1. YCo3 in R-3m: GGA-PBEsol unit cell volume (hexagonal axes) 496.0 Å³, number of formula units Z 9
2. RhCu2Al3 in P-3m1: r²SCAN conventional cell volume (6 atoms) 78.24 Å³
3. hexagonal CaAs in P-62m, no. 189: r2SCAN+rVV10 cell volume V (12 atoms) 312.5 Å³, volume per atom 26.04 Å³
4. L12 NiPt3 in Pm-3m, no. 221: r²SCAN volume of the unit cell 57.12 Å³, number of formula units Z 1
5. CaIn7Ga in Fmm2: r²SCAN unit cell volume 915.5 Å³, number of formula units Z 4
6. cubic TmMgS2 in Fd-3m, no. 227: r²SCAN cell volume (64 atoms) 1198 Å³, volume per atom 18.72 Å³
7. CsCl-type RuSi in Pm-3m: GGA-PBEsol volume of the unit cell 24.61 Å³, number of atoms in the cell 2
8. trigonal Pb2Hg3SnS6 in P3m1, no. 156: M06-SX cell volume V (Z = 1) 282.3 Å³, volume per atom 23.52 Å³
9. fcc Ir in Fm-3m, no. 225: r²SCAN cell volume 56.81 Å³, number of atoms in the cell 4, volume per atom 14.20 Å³
10. tetragonal TaSbO5 in P4/n, no. 85: optB88-vdW cell volume 188.9 Å³, number of formula units Z 2
11. FeCo4Pt6Cu in Pmm2: EAM (force field) cell volume V (12 atoms) 154.2 Å³, volume per atom 12.85 Å³
12. orthorhombic K4CuO2I2 in Ibam, no. 72: r2SCAN+rVV10 cell volume 1034 Å³, number of atoms in the cell 36, volume per atom 28.71 Å³